First-principles data

r2SCAN with HSE06 band edges predicts that B on Si's site in Li2MgSi (P-43m) (in the growth that favours it most) has a formation energy with Fermi level in mid gap of 1.82 eV.
r2SCAN with HSE06 band edges predicts that S on Zn's site in Sr2ZnS3 (Pnma) (in the growth that favours it most) (remark: further charges may be stable) has a formation energy with Fermi level in mid gap of 1.15 eV.
r2SCAN with HSE06 band edges gives Zn incorporated on the Sc sublattice (Zn_Sc) in Sc₂S₃ (Fddd) (16g site at (0.12, 0.12, 0.04), under growth conditions most favorable to the defect) (remark: further charges may be stable) a formation energy with Fermi level in mid gap of 1.16 eV.
r2SCAN+rVV10 with HSE06 band edges gives N incorporated on the Se sublattice (N_Se) in InSe₃ (P1) (1a site, fractional coordinates 0.98, 0.73, 0.35, growth limit where the defect forms most readily) a formation energy with Fermi level in mid gap of 2.95 eV.
r2SCAN with HSE06 band edges predicts that a vacancy on the Se sublattice (V_Se) in chalcopyrite CuGaSe₂ (I4̄2d) (in the growth regime where the defect forms most readily) has a formation energy with Fermi level in mid gap of 1.93 eV.
r2SCAN+rVV10 with HSE06 band edges predicts that Fe incorporated on the La sublattice (Fe_La) in SrLaAgSe₂S (Cmcm) (in the growth regime where the defect forms most readily) has a formation energy with Fermi level in mid gap of 1.35 eV.
r2SCAN+rVV10 with HSE06 band edges gives Br incorporated on the Se sublattice (Br_Se) in Rb₃GePSe₇ (P1̄) (Wyckoff 2i, x = 0.47, y = 0.48, z = 0.7, growth conditions giving the defect its lowest formation energy) a formation energy with Fermi level in mid gap of 0.92 eV.
r2SCAN with HSE06 band edges predicts that a vacancy on the Cu sublattice (V_Cu) in chalcopyrite CuAlSe₂ (in the growth regime where the defect forms most readily) has a formation energy with Fermi level in mid gap of -0.51 eV.
r2SCAN with HSE06 band edges gives C on P's site in beta-ZnP2 (P21/c) (site 4e at 0.08 0.74 0.89, in the growth that favours it most) a formation energy with Fermi level in mid gap of 1.54 eV.
r2SCAN with HSE06 band edges gives La incorporated on the Sr sublattice (La_Sr) in SrWO₄ (P4/nbm) (in the growth regime where the defect forms most readily) (remark: further charges may be stable) a formation energy with Fermi level in mid gap of -0.96 eV.
r2SCAN with HSE06 band edges predicts that a vacancy on the Sr sublattice (V_Sr) in delta′-SrSiO₃ (Wyckoff position 4e (0.22, 0.1, 0.13), at the chemical potential limit most favorable to the defect) (remark: further charges may be stable) has a formation energy with Fermi level in mid gap of 0.64 eV.
r2SCAN with HSE06 band edges predicts that a Ca-on-Sr antisite (Ca_Sr) in double perovskite Sr₂CaWO₆ (P2₁/c) (in the growth regime where the defect forms most readily) (remark: further charges may be stable) has a formation energy with Fermi level in mid gap of 0.17 eV.
r2SCAN with HSE06 band edges gives Cd on Zn's site in CdZn3S4 (P-43m) (in the growth that favours it most) a formation energy with Fermi level in mid gap of 0.06 eV.
r2SCAN+rVV10 with HSE06 band edges predicts that Fe incorporated on the In sublattice (Fe_In) in ordered In₀.₅Al₀.₅Sb (I4̄2d) (in the growth regime where the defect forms most readily) has a formation energy with Fermi level in mid gap of 1.28 eV.
r2SCAN with HSE06 band edges gives Li incorporated on the Mg sublattice (Li_Mg) in Mg₃As₂ (Ia3̄) (in the growth regime where the defect forms most readily) (remark: further charges may be stable) a formation energy with Fermi level in mid gap of 0.52 eV.
r2SCAN with HSE06 band edges predicts that Cu at an interstitial site (Cuᵢ) in sellaite (MgF₂) (in the growth regime where the defect forms most readily) (remark: further charges may be stable) has a formation energy with Fermi level in mid gap of 3.32 eV.